DFT results

Mg2Al2Po5 in P-3m1
functional: r2SCAN+rVV10
incompressibility: 30 GPa

Bi (0001)/tetragonal zirconia-structured HfO2 (001) stack
functional: r2SCAN+rVV10 with HSE06 band edges
electron Schottky barrier: 1.88 eV

beta-gallium(III) oxide, N at the O position paired with Be at the Ga position
functional: hybrid DFT (HSE06)
remark: Be_Ga–N_O(+2) has rearranged away from the named sites; the host may rearrange around Be_Ga–N_O(+2); the host may rearrange around Be_Ga–N_O(+3)
(+3/+2) CTL above the VBM: 1.37 eV
(+3/+2) CTL below the CBM: 2.81 eV

Gd4Si2O7Se3 in I41/amd
functional: DFT (r2SCAN)
average QTAIM atomic volume of Gd: 15.3 Å^3
average QTAIM atomic volume of Si: 2.8 Å^3
average QTAIM atomic volume of O: 13.6 Å^3
average QTAIM atomic volume of Se: 29.8 Å^3

monoclinic cesium aluminum chromium oxide CsAlCr2O8 in C2/m, monoclinic
functional: DFT (r2SCAN)
energy above hull (E_hull): 0.0 meV per atom
cohesive energy Ec: 5.07 eV/atom
ρ_calc: 3.31 g cm⁻³

amorphous Sb-Te (40 at.% Te, balance Sb)
functional: r2SCAN+rVV10
remark: a learned potential made the glass
specific heat capacity in the harmonic approximation at 100 K: 0.169 J g⁻¹ K⁻¹
specific heat capacity in the harmonic approximation at 150 K: 0.186 J g⁻¹ K⁻¹
specific heat capacity in the harmonic approximation at 200 K: 0.192 J g⁻¹ K⁻¹
specific heat capacity in the harmonic approximation at 250 K: 0.195 J g⁻¹ K⁻¹
specific heat capacity in the harmonic approximation at 300 K: 0.197 J g⁻¹ K⁻¹
specific heat capacity in the harmonic approximation at 400 K: 0.199 J g⁻¹ K⁻¹

half-Heusler TiPtGe in F-43m, cubic, uniaxial [110] strain of -0.75%
functional: DFT (PBEsol)
remark: doubtful
electron band mass: 0.53 m_0

hexagonal MoSe2 (0001)/monoclinic Ta2O5 (100) junction
functional: r2SCAN+rVV10
work of separation: 0.401 J/m^2
shortest film–substrate distance: 3.04 Å
dipole potential step across the interface: -0.140 eV

rhombohedral intermetallic Sr2CuAl in R3m, rhombohedral
functional: r2SCAN+rVV10
intensity reflection coefficient at 450 nm: 59 %
intensity reflection coefficient at 550 nm: 63 %
intensity reflection coefficient at 633 nm: 70 %
intensity reflection coefficient at 650 nm: 71 %

monoclinic silver vanadium chloride Ag2VCl6 in P21/c, monoclinic
functional: r2SCAN+U+rVV10
energy above hull (E_hull): 22 meV per atom
ρ_calc: 4.13 g cm⁻³

Pb4Se3Te in C2/m
functional: DFT (PBEsol)
cell volume per atom: 29.6 A^3/atom

P63/mmc Ti2AlN(0001) on Fd-3m ZnRh2O4(111)
functional: r2SCAN+rVV10
shortest film–substrate distance: 2.02 Å
dipole potential step across the interface: 1.58 eV